Simulation summary

Compound & Space group & Method & Result \\
\hline
SnS2 & I-42d & PBE & unit cell volume 371.3 Å³; number of atoms in the cell 12 \\
YbCo$_2$Si$_2$ & I4/mmm & r2SCAN & unit cell volume 142.6 Å³; number of atoms in the cell 10 \\
V$_2$MnB$_2$ & P4/mbm & r2SCAN & conventional cell volume (10 atoms) 92.20 Å³ \\
KScAg$_4$O$_4$ & I$\bar{4}$m2 & PBEsol & volume of the unit cell 303.4 Å³; number of formula units Z 2; volume per atom 15.17 Å³ \\